DFT results

Compound	Symmetry	Theory	Remark	Result
GeN8Si5	Pm	PBE	-	volume of the unit cell 153.2 Å³; number of formula units Z 1
Al2As6Ga3In	Cm	PET-MAD-S 1.6 (machine-learned potential)	-	unit cell volume 570.2 Å³; number of atoms in the cell 24
Cd6S2SeTe3	Cm	r²SCAN	-	unit cell volume (24 atoms) 735.3 Å³
Co4CuFePd3Pt3	Pm	HSE06	doubtful: the cell isn't fully relaxed	conventional cell volume 168.5 Å³; number of formula units Z 1